r2SCAN run on Ba2SrRuO6 (101) [I4/m, #87], terminated by a half layer of Sr, with O beneath finished: work function = 2.39 eV
r2SCAN+rVV10 and r2SCAN run on KYS2 [R-3m, #166] finished: Fröhlich coupling constant α for electrons = 1.91, e⁻ polaron binding energy = 75 meV, e⁻ polaron eff. mass = 0.85 m_0, hole Fröhlich coupling constant = 2.22, hole polaron stabilization energy = 88 meV, hole polaron effective mass = 1.4 m_0
r2SCAN run on NiAuIn2 [Imm2] finished: ρλ product along the least favorable axis = 12.1 ×10⁻¹⁶ Ω m²
r2SCAN+rVV10 run on amorphous Al60La34Ta6 oxide (remark: a learned potential made the glass; this method failed its lab check; its conductivities tend to be low) finished: vibrational thermal conductivity at 600 K in the Allen–Feldman model = 0.987 W/m-K
r2SCAN+U run on LiPuBr5 [C2/c, #15] finished: Bader volume averaged over Li sites = 4.0 Å^3, Bader volume averaged over Pu sites = 19.5 Å^3, Bader volume averaged over Br sites = 42.6 Å^3
BEEF-vdW run on Ni2ZnSb [Fm-3m, #225] finished: cell volume per atom = 14.4 Å3/atom
PBEsol run on Tl2SCl6 [Immm] finished: lowest ω_opt(Γ) (< 0 if imaginary) = 27.99 cm⁻¹, mean high-frequency relative permittivity = 5.134, zero-frequency electronic refractive index (directional average) = 2.266
HSE06 run on Na interstitial at the interface between Si0.75Ge0.25 and the Si(001) substrate, 1.69×10¹⁴ atoms/cm² (remark: the alloy is an ordered stand-in) finished: E(impurity at interface) − E(impurity in bulk Si) = -0.16 eV, segregation energy from bulk Si0.75Ge0.25 = 0.02 eV, relative solute energy in bulk Si0.75Ge0.25 (solute in bulk Si taken as zero) = -0.17 eV
r2SCAN with HSE06 band edges run on film of Cr3Ge on Ge(111) finished: n-type Schottky barrier height = 0.614 eV, p-type Schottky barrier height = 0.0389 eV
r2SCAN+U shifted to the HSE06 gap run on FeRhTeO6 [P42nm, #102] finished: refractive index in the long-wavelength limit = 2.37, high-frequency dielectric constant = 5.63, n at 589 nm = 2.53, birefringence Δn at long wavelengths = 0.203, birefringence at 589 nm = 0.226, E_onset (direct absorption, α = 1/μm) = 2.75 eV
r2SCAN+U run on Cs3Y3PuO8 [R-3m, #166] finished: Js = 0.16 T
LDA run on Zr6CAs [R-3, #148] finished: density of states within about 0.2 eV of the Fermi energy = 0.813 states/eV per atom
r2SCAN run on Zr6Cu5Zn [Immm, #71] finished: ρλ product along the least favorable axis = 18.4 ×10⁻¹⁶ Ω m², spin polarization of the current = -44 %
r2SCAN+rVV10 with HSE06 band edges run on Pnma SnS(100)/Fm-3m CaF2(111) heterointerface finished: valence band step from CaF2 to SnS = 5.08 eV, conduction band step from CaF2 to SnS = -3.18 eV
HLE17 run on Y2PdAl [Amm2, #38] finished: density of states within about 0.4 eV of the Fermi energy = 1.011 states/eV per atom
r2SCAN with HSE06 band edges run on stannite Cu2CdSnS4 [I-42m], Cd vacancy (remark: further charges may be stable) finished: unpaired electron count at charge 0 = 0.00, unpaired electron count at charge -1 = 1, unpaired electron count at charge -2 = 0.00